Within HSE06+D3(BJ), CuC2N3 [Cmcm] is found to have a computed band gap of 3.77 eV.
Sn2Ta3V3 [R32, No. 155] was studied in r²SCAN, where its computed band gap equals 0.00 eV.
AsCa2Pt6 [C2/m, No. 12] was studied in r²SCAN, where its computed band gap equals 0.00 eV.
CuAs2O6 [P42/mnm] was studied in HSE, where its computed band gap equals 1.22 eV.
Within r²SCAN, Ge6Mn6Zr [P6/mmm, No. 191] is found to have a computed band gap of 0.00 eV.
Within HSE, ordered Mg0.75Hg0.25O [Pmm2, No. 25] (remark: doubtful) is found to have a computed band gap of 0.83 eV.
Ca2I6Sn [C2/m, No. 12] was studied in mTASK, where its computed band gap equals 3.63 eV.
SrZn5 [F-43m, No. 216] was studied in GGA-PBEsol, where its computed band gap equals 0.00 eV.
Within r2SCAN+D3(BJ), the (11-20) surface of RbPtO6I [P312] (5.2 Å film) is found to have a computed band gap of 1.47 eV.
ReW [Fd-3m, No. 227] was studied in r²SCAN, where its computed band gap equals 0.00 eV.
Within r2SCAN+rVV10, GaLa4SSe2 [P2/m, No. 10] is found to have a computed band gap of 0.00 eV.
Within HSE, CoSe [I4/m, No. 87] is found to have a computed band gap of 0.00 eV.
CsBi3Se5 [Pnma] was studied in PBE+D3, where its computed band gap equals 1.00 eV.
Within r2SCAN+D3(BJ), Mo3Si2 [P4/mbm, No. 127] is found to have a computed band gap of 0.00 eV.
Within HSE, L12 Rh3V (+0.8% biaxial strain in the (111) plane) is found to have a computed band gap of 0.00 eV.
Within rMS-RPBEl, Ba2Mg4SSe5 [C2, No. 5] is found to have a computed band gap of 2.11 eV.
Within HISS, the (11-20) surface of AgAsO3 [R-3] (9.8 Å film) is found to have a computed band gap of 3.46 eV.
In the lab, unstrained BN (phase not stated) shows a band gap of 5.8 eV (298 K). Within B3LYP, w-BN (+2.4% uniaxial strain along [1-100]) is found to have a computed band gap of 7.33 eV.
Fe3MnNi2O24P6 [R3, No. 146] was studied in HSE, where its computed band gap equals 0.00 eV.
CaH4Li2 [I4_1/amd, No. 141] was studied in HSE, where its computed band gap equals 3.16 eV.
Na4Sb2Zn [R-3m, No. 166] was studied in HSE, where its computed band gap equals 1.32 eV.
Within LDA, HfSiS4 [I41/amd] is found to have a computed band gap of 1.56 eV.
Within HSE, Ba3O7Ru [P4/mbm, No. 127] is found to have a computed band gap of 0.38 eV.
the Ge6Ta2W (001) surface [C222, No. 21] (6.7 Å film) was studied in HSE, where its computed band gap equals 0.00 eV.